DFT results

Sr3AgGa in Cmcm was studied in r²SCAN+rVV10, where its field gradient Vzz (Ag) equals 1.64 ×10²¹ V/m², its field gradient's asymmetry (Ag) equals 0.37, its field gradient Vzz (Ga) equals -0.63 ×10²¹ V/m², its field gradient's asymmetry (Ga) equals 0.83, its quadrupole coupling size (Ga) equals 2.61 MHz and its highest NQR line (Ga) equals 1.45 MHz. monoclinic Sc<sub>3</sub>CSe<sub>2</sub> in C2/m, No. 12 was studied in r²SCAN, where its field gradient Vzz (C) equals -0.07 ×10²¹ V/m² and its field gradient's asymmetry (C) equals 0.78. cubic Li<sub>4</sub>Ag<sub>3</sub>CaF<sub>12</sub> in Im-3, No. 204 was studied in r²SCAN, where its field gradient Vzz (Li) equals -0.011 ×10²¹ V/m², its field gradient's asymmetry (Li) equals 0.00, its quadrupole coupling size (Li) equals 0.011 MHz, its highest NQR line (Li) equals 0.005 MHz, its field gradient Vzz (Ag) equals -8.99 ×10²¹ V/m² and its field gradient's asymmetry (Ag) equals 0.61. CeGdZn2As2O2 in P4mm was studied in r²SCAN, where its field gradient Vzz (Gd) equals 17.5 ×10²¹ V/m², its field gradient's asymmetry (Gd) equals 0.06, its quadrupole coupling size (Gd) equals 538 MHz, its highest NQR line (Gd) equals 269 MHz, its field gradient Vzz (Zn) equals -0.85 ×10²¹ V/m² and its field gradient's asymmetry (Zn) equals 0.38. Within r²SCAN+rVV10, tetragonal TlInCl<sub>4</sub> in I4<sub>1</sub>/amd, No. 141 is found to have a field gradient Vzz (Cl) of 16.6 ×10²¹ V/m², a field gradient's asymmetry (Cl) of 0.18, a quadrupole coupling size (Cl) of 32.7 MHz and a highest NQR line (Cl) of 16.4 MHz. Within r²SCAN, tetragonal Ca<sub>4</sub>AgIn<sub>3</sub> in P4/mmm, No. 123 is found to have a field gradient Vzz (Ag) of -0.92 ×10²¹ V/m² and a field gradient's asymmetry (Ag) of 0.00. tetragonal CaNiZnSi<sub>2</sub> in I-4m2, No. 119 was studied in r²SCAN, where its field gradient Vzz (Ca) equals 0.41 ×10²¹ V/m², its field gradient's asymmetry (Ca) equals 0.00, its quadrupole coupling size (Ca) equals 0.408 MHz, its highest NQR line (Ca) equals 0.088 MHz, its field gradient Vzz (Ni) equals 0.46 ×10²¹ V/m² and its field gradient's asymmetry (Ni) equals 0.00. Ag2P3O9 in P63/mcm was studied in r²SCAN, where its field gradient Vzz (Ag) equals 4.11 ×10²¹ V/m², its field gradient's asymmetry (Ag) equals 0.00, its field gradient Vzz (P) equals -7.41 ×10²¹ V/m² and its field gradient's asymmetry (P) equals 0.92. Within r²SCAN, monoclinic Pd<sub>2</sub>Cu<sub>5</sub>Au<sub>2</sub> in C2/m, No. 12 is found to have a field gradient Vzz (Pd) of -2.46 ×10²¹ V/m², a field gradient's asymmetry (Pd) of 0.80, a quadrupole coupling size (Pd) of 39.3 MHz and a highest NQR line (Pd) of 10.7 MHz. Within r²SCAN+rVV10, orthorhombic SrSb<sub>2</sub> in Cmm2, No. 35 is found to have a field gradient Vzz (Sr) of -2.58 ×10²¹ V/m², a field gradient's asymmetry (Sr) of 0.42, a quadrupole coupling size (Sr) of 19.0 MHz and a highest NQR line (Sr) of 3.12 MHz. Within r²SCAN, orthorhombic La<sub>2</sub>Ni<sub>2</sub>ZnGa<sub>3</sub> in Cmmm, No. 65 is found to have a field gradient Vzz (La) of 4.82 ×10²¹ V/m², a field gradient's asymmetry (La) of 0.69, a quadrupole coupling size (La) of 24.0 MHz, a highest NQR line (La) of 4.89 MHz, a field gradient Vzz (Ni) of -3.55 ×10²¹ V/m² and a field gradient's asymmetry (Ni) of 0.23. Within r²SCAN, tetragonal La<sub>2</sub>Cu<sub>4</sub>Zn<sub>3</sub>Ga in P-4m2, No. 115 is found to have a field gradient Vzz (La) of 2.03 ×10²¹ V/m², a field gradient's asymmetry (La) of 0.63, a quadrupole coupling size (La) of 10.1 MHz, a highest NQR line (La) of 2.08 MHz, a field gradient Vzz (Ga) of -2.21 ×10²¹ V/m² and a field gradient's asymmetry (Ga) of 0.00.